Compound; Symmetry; Case; Method; Remark; Result
GaAl2Si2As3; R3m; -; r2SCAN+rVV10; -; E_f -0.4 eV atom⁻¹
tetragonal Sc5SbTe4; I4/m; neutral interstitial C, supercell of 30 atoms; DFT-LDA; -; average DOS within approximately ±0.4 eV of the Fermi level 0.610 states/eV per atom
orthorhombic Al4SnO7 (aluminum tin oxide); Pmn21; Nd replacing Sn; r2SCAN with HSE06 band edges; "further charges may be stable; 4f levels left out"; "(0/1+) thermodynamic transition level above the valence band edge 3.52 eV; donor ionization energy (0/1+) 1.15 eV"
rhombohedral Zn6Ga12Al intermetallic; R-3; -; DFT (r2SCAN); -; "optical dielectric constant (real part, 633 nm) -39; imaginary permittivity ε″ at 633 nm 27"
TaMn; Pm-3m; double counting: fixed, bands: pbesol, kelvin: 600; PBEsol+DMFT at 600 K with a fixed double counting; -; "magnetic-ion character at the poorer band edge in DMFT, set to 0 if gapless or if a wide band determines the gap 0.00 %; mean persistent Mn moment (DMFT) 0.06 μB"
hexagonal LuIrSn intermetallic; P-62m; -; DFT (r2SCAN); -; "electric field gradient V_zz at Lu 8.39 ×10²¹ V/m²; lutetium electric field gradient (EFG) asymmetry parameter 0.15; absolute value of the nuclear quadrupole coupling constant of lutetium 708 MHz; highest zero-field quadrupole resonance frequency of the Lu nuclei 151 MHz; electric field gradient V_zz at Sn 6.82 ×10²¹ V/m²; tin electric field gradient (EFG) asymmetry parameter 0.63"
tetragonal Ti4TaZn5 intermetallic; P4/mmm; -; DFT (r2SCAN); -; product of resistivity and electron mean free path along the least favourable axis 30.4 ×10⁻¹⁶ Ω m²
orthorhombic Co4InAs3 (cobalt indium arsenide); Imm2; -; DFT (r2SCAN); -; average volume per atom 14 Å³/atom